DFT results

TaScPtO6 (#102)
functional: r2SCAN
E_hull: 53 meV/atom
cohesive energy of the solid: 6.33 eV per atom
ρ_calc: 8.25 g/cm3
formation energy E_f calculated with spin–orbit coupling (SOC): -2.488 eV per atom

Tl2GeTe3 (Pnma)
functional: r2SCAN+rVV10
E_hull: 0.0 meV/atom
cohesive energy of the solid: 2.96 eV per atom
ρ_calc: 7.39 g/cm3
formation energy E_f calculated with spin–orbit coupling (SOC): -0.207 eV per atom
lab value: Tl2GeTe3 (orthorhombic): density 7.61 g/cm³ (single crystal, calculated from lattice parameters, X-ray)

bismuth cobaltite (#62)
functional: r2SCAN+U
E_hull: 102 meV/atom
ρ_calc: 8.90 g/cm3
formation energy E_f calculated with spin–orbit coupling (SOC): -1.112 eV per atom

C3H10CdCl2O2S (#33)
functional: r2SCAN+rVV10
E_hull: 116 meV/atom
cohesive energy of the solid: 3.67 eV per atom
ρ_calc: 2.22 g/cm3